Simulation summary

SnSi3O8 in Imm2
functional: rigid-ion Morse (force field)
volume of the unit cell (48 atoms): 444.4 Å³

V₈CrMo₃ in C2/m, #12
functional: DFT (PBEsol)
volume of the unit cell: 320.8 Å³
number of atoms in the cell: 24
volume per atom: 13.37 Å³

ordered ZrSn₀.₂₅Si₁.₇₅ in P1̄, #2
functional: DFT (r2SCAN)
volume of the conventional unit cell (24 atoms): 422.4 Å³

BaGa₂Al₄ in Cmmm, #65
functional: DFT (PBEsol)
unit cell volume (Z = 2): 288.9 Å³

cubic perovskite BZO
functional: DFT-LDA
volume of the unit cell: 71.64 Å³
number of formula units Z: 1

CsK₃F₄ in Pm3̄m, #221
functional: DFT (r2SCAN)
conventional cell volume: 171.9 Å³
number of formula units Z: 1
volume per atom: 21.49 Å³

scandium disilicate in P2₁/c, #14
functional: r2SCAN+rVV10
volume of the conventional unit cell: 506.9 Å³
number of atoms in the cell: 44

WC-type molybdenum mononitride in P6̄m2, #187
functional: DFT (PBEsol)
cell volume: 19.80 Å³
number of formula units Z: 1